Simulation summary

compound	symmetry	method	remark	E_mix (ref. Sr2Ca4TeSe5 and Sr2Ca4TeS5, both C2) [meV/atom]
Sr2Ca4TeSe4S	C2	HSE	doubtful: it includes the strain energy of another functional's geometry	1.977